DFT results

P63/mmc TiSe(10-10) on P4/mmm TiAl(101) was studied in r2SCAN+rVV10, where its ideal work of separation equals 1.96 J/m2, its smallest cross-interface atomic separation equals 2.44 angstrom and its V_CPD equals -0.468 eV.
Ti2GaN(0001) on copper gallium diselenide (110) was studied in r2SCAN+rVV10 (remark: this method failed a lab check: work of separation), where its ideal work of separation equals 2.87 J/m2.
Within r2SCAN+rVV10, magnesium fluoride (110) on InGaO3(0001) is found to have an ideal work of separation of 0.485 J/m2, a smallest cross-interface atomic separation of 1.96 angstrom and an interface dipole of 1.53 eV.
P21/c La2SiO5(10-1) on Fm-3m KF(100) was studied in r2SCAN+rVV10, where its ideal work of separation equals 0.443 J/m2, its smallest cross-interface atomic separation equals 2.43 angstrom and its interface dipole equals 2.21 eV.
Within r2SCAN+rVV10, P63/mmc NbSe2(0001) on Pmn21 Cu2CdSiS4(110) (remark: this method failed a lab check: work of separation) is found to have an ideal work of separation of 0.378 J/m2.
Within r2SCAN+rVV10, molybdenum trioxide (100) on ε-GaSe(0001) is found to have an ideal work of separation of 0.180 J/m2, a smallest cross-interface atomic separation of 3.11 angstrom and an interface dipole of 1.32 eV.
hafnium disulfide (0001) on YCuO2(11-20) was studied in r2SCAN+rVV10, where its ideal work of separation equals 0.595 J/m2, its smallest cross-interface atomic separation equals 2.56 angstrom and its interface dipole equals 1.11 eV.
Within r2SCAN+rVV10, YGa2(0001) on hexagonal boron nitride (0001) (remark: this method failed a lab check: work of separation) is found to have an ideal work of separation of 0.602 J/m2.
Within r2SCAN+rVV10, barium zinc fluoride (010) on molybdenum diselenide (0001) is found to have an ideal work of separation of 0.309 J/m2, a smallest cross-interface atomic separation of 3.03 angstrom and an interface dipole of -0.115 eV.
Ag2BaGeS4(001) on magnesium tantalate (100) was studied in r2SCAN+rVV10, where its ideal work of separation equals 0.59 J/m2, its smallest cross-interface atomic separation equals 2.40 angstrom and its interface dipole equals -0.88 eV.
Cu(111) on Ti-ended Ti3AlC2(0001) (312 MAX structure) was studied in r2SCAN+rVV10, where its ideal work of separation equals 4.20 J/m2, its work of adhesion (lesser of the work of separation and twice the metal surface energy) equals 3.71 J/m2, its contact angle equals 0 deg and its interfacial distance equals 2.30 angstrom.
I-43d Sc4C3(110) on P4mm BaTiO3(110) was studied in r2SCAN+rVV10, where its ideal work of separation equals 2.16 J/m2, its smallest cross-interface atomic separation equals 2.08 angstrom and its interface dipole equals 0.03 eV.
Pnnm Ti2Se(100) on Fm-3m Cu(110), fit 3 was studied in r2SCAN+rVV10, where its ideal work of separation equals 2.82 J/m2, its smallest cross-interface atomic separation equals 2.24 angstrom and its V_CPD equals -0.829 eV.
Within r2SCAN+rVV10, strontium hydride chloride (001) on aluminum antimonide (100) is found to have an ideal work of separation of 0.17 J/m2, a smallest cross-interface atomic separation of 3.57 angstrom and an interface dipole of -0.28 eV.
tungsten carbide (10-10) on trigonal lanthanum oxide (01-11), lattice match 3 was studied in r2SCAN+rVV10 (remark: this method failed a lab check: work of separation), where its ideal work of separation equals 1.40 J/m2.
Within r2SCAN+rVV10, MnPd(001) on SrMg(100) is found to have an ideal work of separation of 3.07 J/m2, a smallest cross-interface atomic separation of 2.60 angstrom and a V_CPD of 1.28 eV.
Within r2SCAN+rVV10, zirconium monosulfide (001) on aluminum nitride (10-10) (remark: this method failed a lab check: work of separation) is found to have an ideal work of separation of 1.09 J/m2.
P63/mmc Ti(0001) on R3m InSe(0001) was studied in r2SCAN+rVV10 (remark: this method failed a lab check: work of separation), where its ideal work of separation equals 2.30 J/m2.
barium hydride bromide (101) on zinc selenide (110) was studied in r2SCAN+rVV10, where its ideal work of separation equals 0.45 J/m2, its smallest cross-interface atomic separation equals 1.69 angstrom and its interface dipole equals -0.97 eV.
Within r2SCAN+rVV10, cobalt disilicide (111) on trivanadium silicide (111) is found to have an ideal work of separation of 4.94 J/m2, a smallest cross-interface atomic separation of 2.38 angstrom and a V_CPD of 1.27 eV.
Within r2SCAN+rVV10, calcium scandate (001) on Ho2O2Se(0001) is found to have an ideal work of separation of 1.39 J/m2, a smallest cross-interface atomic separation of 2.18 angstrom and an interface dipole of -0.341 eV.
P2/c GdTaO4(001) on P4/nmm SnO(001) was studied in r2SCAN+rVV10, where its ideal work of separation equals 0.73 J/m2, its smallest cross-interface atomic separation equals 2.98 angstrom and its interface dipole equals 0.54 eV.
Within r2SCAN+rVV10, Fm-3m MgO(100) on F-43m AlAs(110) is found to have an ideal work of separation of 0.527 J/m2, a smallest cross-interface atomic separation of 1.88 angstrom and an interface dipole of -2.23 eV.
lanthanum lutetium oxide (001) on CaTa4O11(10-12) was studied in r2SCAN+rVV10, where its ideal work of separation equals 2.04 J/m2, its smallest cross-interface atomic separation equals 1.97 angstrom and its interface dipole equals -1.69 eV.
Within r2SCAN+rVV10, zirconium(0001) bonded to titanium monoboride (210) is found to have an ideal work of separation of 3.89 J/m2, a work of adhesion (lesser of the work of separation and twice the metal surface energy) of 3.89 J/m2, a contact angle of 6 deg and an interfacial distance of 1.95 angstrom.
tin dioxide (101) on TlAgTe(101) was studied in r2SCAN+rVV10, where its ideal work of separation equals 0.97 J/m2, its smallest cross-interface atomic separation equals 2.41 angstrom and its interface dipole equals 1.29 eV.
Cu2HgGeS4(001) on aluminum arsenide (100) was studied in r2SCAN+rVV10, where its ideal work of separation equals 1.45 J/m2, its smallest cross-interface atomic separation equals 2.35 angstrom and its interface dipole equals -1.06 eV.
Within r2SCAN+rVV10, Pm-3m RuAl(110) on P42/mnm MoO2(100), fit 3 is found to have an ideal work of separation of 2.35 J/m2, a smallest cross-interface atomic separation of 1.87 angstrom and a V_CPD of -1.51 eV.
zirconium disilicide (021) on MgAu(110) was studied in r2SCAN+rVV10, where its ideal work of separation equals 1.91 J/m2, its smallest cross-interface atomic separation equals 2.43 angstrom and its V_CPD equals 0.631 eV.
Within r2SCAN+rVV10, ruthenium(10-10) on copper gallium diselenide (101) (remark: this method failed a lab check: work of separation) is found to have an ideal work of separation of 2.43 J/m2.
Within r2SCAN+rVV10, nickel ferrite (100) [spinel (110)] on copper tantalum telluride (110) is found to have an ideal work of separation of 1.08 J/m2, a smallest cross-interface atomic separation of 1.95 angstrom and an interface dipole of 0.79 eV.
Within r2SCAN+rVV10, tantalum ditelluride (20-1) on ruthenium(0001), lattice match 2 is found to have an ideal work of separation of 1.75 J/m2, a smallest cross-interface atomic separation of 2.61 angstrom and a V_CPD of -0.212 eV.